Calculated properties

When Li2CuSbS4 [I-42m] is calculated with DFT (r2SCAN), the B0 is 45 GPa. When C4H10Cu2I2N2 [C2/c] is calculated with r²SCAN+rVV10, the K/G is 1.66, the longitudinal wave speed cL is 2.98 km/s, the transverse wave speed cT is 1.72 km/s, the average elastic wave velocity vm is 1.91 km/s, the Debye characteristic temperature is 253 K and the lower limit of lattice thermal conductivity is 0.71 W/(m·K). When the (10-12) surface of NaCaPt6Ag2B2 [P6/mmm] is calculated with DFT (r2SCAN), the surface energy γ is 1.36 J/m². When SrCa2Al [P4/mmm] is calculated with DFT (r2SCAN), the nearest-neighbour Ca–Al distance is 3.26 angstrom and the minimum Sr–Sr interatomic distance is 3.83 angstrom. We ran SOGGA on In4N3As [P3m1] and found that its lowest optical phonon frequency at Γ (imaginary shown as negative) is 30.75 cm^-1. We ran PET-MAD-S 1.6 (machine-learned potential) on Sn4Ge2S3Te3 [P2/m] and found that its isotropic shear modulus μ (Hill approximation) is 22.00 GPa, its Young's modulus E in the Hill approximation is 56.00 GPa, its Voigt-Reuss-Hill Poisson ratio ν_VRH is 0.273, its polycrystalline longitudinal sound velocity is 3.565 km/s, its aggregate shear-wave velocity VS is 1.994 km/s and its θD from elastic constants is 219.0 K. We ran DFT (r2SCAN) on a (10-11)-oriented surface of Ga2Hf5N3 [R-3m] and found that its surface energy γ is 1.93 J/m². When BaIn2UBr8 [P2/m] is calculated with r²SCAN+U, the effective DOS Nv (T = 300 K) is 6.1e+19 cm⁻³, the energy offset ΔE to the next same-spin valence band is 0.18 eV and the ΔE to VB top of opposite spin is 0.05 eV. We ran r²SCAN+rVV10 on Rb2Mg2InCl7 [I4/mmm] and found that its ab-plane effective electron mass is 0.68 mₑ and its effective mass of electrons along the crystallographic c axis is 1.8 mₑ. When YPtAl3 [P21/m] is calculated with DFT (r2SCAN), the Bader partial charge averaged over Y sites is 1.55 e, the Bader partial charge averaged over Pt sites is -4.19 e and the Bader partial charge averaged over Al sites is 0.88 e. We ran DFT (r2SCAN) on Ca3Ga3Ge3O14 [P321] and found that its Ga NQCC (absolute value) is 28.0 MHz and its highest zero-field quadrupole resonance frequency of the Ga nuclei is 14.5 MHz. Experiment gives unstrained NiAl (CsCl structure, Pm-3m) a band gap of 0 eV (metallic, no gap). When B2 nickel monoaluminide [Pm-3m] (ε_[110] = +1%, uniaxial) is calculated with hybrid DFT (HSE06), the calculated band-gap energy is 0.00 eV.